Calculations on wurtzite-derived Mg2SbN3 (Cmc21) with HSE yield a cell volume V (24 atoms) of 322.1 Å³ and a volume per atom of 13.42 Å³.
With GGA-PBEsol, we obtain for niobium monocarbide (P-6m2, #187) a unit cell volume of 22.68 Å³, a number of atoms in the cell of 2 and a volume per atom of 11.34 Å³.
With r²SCAN, we obtain for Al4P3N (R3m, #160) a unit cell volume (hexagonal axes) of 428.3 Å³ and a number of atoms in the cell of 24.
Calculations on tetragonal yttrium dicarbide with r²SCAN yield a conventional cell volume of 83.56 Å³, a number of formula units Z of 2 and a volume per atom of 13.93 Å³.
Calculations on BiMnS3 (C2/m, #12) with rev-vdW-DF2 yield a cell volume V (Z = 4) of 432.9 Å³.
Calculations on HfTa2Sn3 (F222) with r²SCAN yield a cell volume (192 atoms) of 4036 Å³.
Calculations on SiGa (F-43m, #216) with GGA-PBE yield a unit cell volume (8 atoms) of 182.0 Å³.
Calculations on FeTa4S8 (P63/mmc, #194) with r²SCAN+rVV10 yield a unit-cell volume (Z = 2) of 463.3 Å³ and a volume per atom of 17.82 Å³.
Calculations on Na2MgCd3Al2Te8 (P1) with HSE yield a unit cell volume (16 atoms) of 557.9 Å³ and a volume per atom of 34.87 Å³.
With MACE-MPA-0 (machine-learned potential), we obtain for ZrAuCu (I4mm) a unit-cell volume of 105.3 Å³ and a number of atoms in the cell of 6.
Calculations on K5In3F14 (P4/mnc) with r²SCAN yield a unit cell volume (Z = 2) of 741.4 Å³.
With vdW-DF3-opt1, we obtain for Heusler TaNi2Al a cell volume V (16 atoms) of 209.0 Å³.
With PET-OMat-S (machine-learned potential), we obtain for TiAgAl2 (P4mm, #99) a cell volume V of 66.39 Å³ and a number of atoms in the cell of 4.
With r²SCAN, we obtain for MgZr6Sn (P-6m2) a cell volume of 179.3 Å³ and a number of formula units Z of 1.
With r²SCAN, we obtain for Mg2SiO4 (Fddd) a unit cell volume (Z = 8) of 583.0 Å³ and a volume per atom of 10.41 Å³.
With PET-OMAD-S (machine-learned potential), we obtain for IrSn2 (Fm-3m) a volume of the conventional unit cell of 254.5 Å³ and a number of formula units Z of 4.